formula  space group  system  theory  result
triclinic C1 Si7 Sn2  #1  neutral C on the Sn site (site 1 of 2), periodic cell with 30 atoms  PBEsol  average outward breathing displacement of the defect's nearest neighbours -0.533 angstrom; maximum host-atom displacement 0.578 angstrom
trigonal Ba1 Co1 O6 Te1  #149  -  r2SCAN+U  ΔE_f -1.70 eV/atom
tetragonal Cd1 Cr1 F4  #140  -  r2SCAN+U  volume per atom 12.7 Å³ per atom
AgCaYTe3  R3m  -  r2SCAN  ΔE_f -1.34 eV/atom